First-principles data

At the r²SCAN level, Rb2TaNbO6 in Imm2 shows a formation energy per atom of -2.80 eV per atom.
According to r²SCAN, KNa2BO3 in Pmmn has an electron Fröhlich parameter α_e of 3.32, a polaron binding energy E_pol (electron) of 166 meV, a polaron-renormalized electron effective mass of 1.1 m₀, a Fröhlich electron-phonon coupling parameter for holes of 7.85 and an average energy of the polar longitudinal-optic modes of 47 meV.
At the r2SCAN+rVV10 level, NaCdSbS3 in C2/c shows a volume of 22.8 Å³ per atom.
According to r²SCAN, a neutral O vacancy in Zr3SnO8 in I-42m (site 8i at 0.24 0.24 0.4, O-rich) (remark: Another defect let the crystal relax to a form that is 2 meV per atom lower, so the crystal is unstable at 0 K) has an energy of formation of 3.63 eV.
At the HSE06 with spin–orbit coupling level, SrYAuSe3 in P21/m shows a ratio of electrical conductivity to relaxation time along the highest-conductivity axis at 600 K without doping of 0.0015 ×10¹⁸ per Ω m s, a ratio of electrical conductivity to relaxation time along the highest-conductivity axis at 900 K without doping of 0.048 ×10¹⁸ per Ω m s, a σ_2/τ (undoped, 600 K) of 0.00097 ×10¹⁸ per Ω m s, a σ_2/τ (undoped, 900 K) of 0.033 ×10¹⁸ per Ω m s, a smallest principal value of intrinsic σ/τ at 600 K of 6.2e-05 ×10¹⁸ per Ω m s and a smallest principal value of intrinsic σ/τ at 900 K of 0.0015 ×10¹⁸ per Ω m s.
According to HISS, TiPtSi in P63mc has a density of states within about 0.2 eV of the Fermi energy of 0.242 states/eV per atom.
At the HSE06 level, NaEu3Ti4O12 in Pm shows a calculated VBM–CBM gap of 0.00 eV.
According to r2SCAN and HSE06, Dy3BeCrS7 in P63 has a static k value of 14.9.
At the HISS level, Al4AsSe3 in I4/mmm shows a lowest zone-center optical phonon frequency (negative if imaginary) of 90.77 cm^-1.
According to PET-OMat-S (machine-learned potential), Sc2YN3 in Cmcm has a volume of 12.7 Å³ per atom.
According to r²SCAN, La3Mn4Si4 in I-43m has a magnitude of C_Q(Mn) of 29.9 MHz, a highest Mn NQR frequency of 8.96 MHz, a Si-site V_zz of -2.25 ×10²¹ V/m² and a silicon electric field gradient (EFG) asymmetry parameter of 0.00.
At the r²SCAN level, SrSi2B2O8 in Pnma shows a magnetic moment of 0.00 μ_B/atom.
At the r²SCAN level, GdRh2In in P4/mmm shows an In-site V_zz of 4.21 ×10²¹ V/m², an indium electric field gradient (EFG) asymmetry parameter of 0.00, a magnitude of C_Q(In) of 78.5 MHz and a highest In NQR frequency of 13.1 MHz.
At the r²SCAN level, Bi2W2O9 in Pbcn shows a per-axis rms displacement of Bi atoms from equilibrium at 0 K of 0.032 Å, a per-axis rms displacement of W atoms from equilibrium at 0 K of 0.027 Å and a per-axis rms displacement of O atoms from equilibrium at 0 K of 0.058 Å.
According to ωB97X, RbCrI3 in P-1 (remark: doubtful) has a calculated energy gap between occupied and unoccupied states of 6.195 eV.
At the PET-OMat-S (machine-learned potential) level, ZrNbN(101) surface in P4/nmm (d_slab = 9.1 Å) shows a surface energy of 2.16 J/m^2.
According to HSE06, Ni2PTe2 in P63/mmc has a calculated VBM–CBM gap of 0.00 eV.
According to r²SCAN, Hf2ON2 in P1 has a modulus of rigidity of 108 GPa, an elastic modulus of 279 GPa, a Poisson ratio of 0.29, a D_calc of 10.5 g/cc, a B of 225 GPa and an A^U of 0.03.
At the HSE06 level, PbAlOsO6 in P312 shows a calculated direct gap E_g^dir of 0.89 eV.
According to r2SCAN+rVV10, NaSbTe2 in R-3m has a DOS effective mass m_d* of the conduction band of 0.23 m₀, an effective density of states for electrons at T = 300 K of 2.7e+18 per cm³, an energy separation between the two lowest conduction bands of 0.57 eV, an effective mass of holes of 0.63 m₀, a density-of-states mass m_d* for holes of 4.8 m₀ and a N_V (300 K) of 2.6e+20 per cm³.
According to r2SCAN with HSE06 band edges, a V_{In} center in In6MoO12 in R-3 (remark: further charges may be stable) has a no. of unpaired electrons for defect charge +2 of 1 and a no. of unpaired electrons for defect charge -3 of 0.00.
At the r2SCAN shifted to the HSE06 gap level, Pb6CdTeO10 in C2221 shows an index of refraction along a at a wavelength of 589 nm of 2.41, a refractive index along the b axis at 589 nm of 2.44 and a RI at 589 nm (along c) of 2.45.
According to r2SCAN+rVV10, Bi2Se3 in C2/m has an energy above the convex hull of 33 meV per atom, a crystal binding energy relative to isolated atoms of 3.05 eV per atom, a D_calc of 7.31 g/cc and an energy of formation including the spin-orbit interaction of -0.306 eV per atom. When Bi2Se3 (R-3m) is measured, the cohesive energy is 2.62 eV per atom (heats of formation), the density is 7.51 g/cm³ (298 K) and the formation enthalpy is -145.5 kJ/mol (298.15 K, selected average of experimental determinations).
At the r²SCAN level, Nb2MnRh9 in P4/mmm shows a magnetic moment of 0.29 μ_B/atom.